Crystal; Symmetry; Functional; Remark; Net moment [μB/formula unit]
YSr2SbO6; P21/c; DFT (r2SCAN); -; 0.00
titanium nitride fluoride; P4/nmm; hybrid DFT (HSE06); -; 0.00
NpK2F8; I4/mmm; DFT (r2SCAN); the magnetic order is undecided; 1.00
Pt6YbRb2; R-3m; DFT (r2SCAN); -; 1.68
β-manganese sulfide; -; DFT (r2SCAN); -; 0.00
TlZnGd; P63/mmc; DFT (r2SCAN); the magnetic order is undecided; 7.47
CoScGe2; Pbam; DFT (r2SCAN); -; 0.19
RhZrP; F-43m; DFT (r2SCAN); -; 0.00
Hf4Mg2Li2NaB10; P3m1; DFT (r2SCAN); -; 0.00
potassium hexafluorouranate(IV); P-62m; PBEsol+U; other calculations of this phase find no net moment; 2.00
Ga2Ni3Nd; P-62m; DFT (r2SCAN); 4f moments left out; 0.00
NaRe2ON3; Pm; DFT (r2SCAN); -; 0.00
V3LiO6; P1; r2SCAN+U; -; 0.00
silica; R-3m; r2SCAN+U+rVV10; -; 0.00
VNb4Li3O12; P1; r2SCAN+U; -; 2.01
YTiO3F; C2/m; DFT (r2SCAN); -; 0.00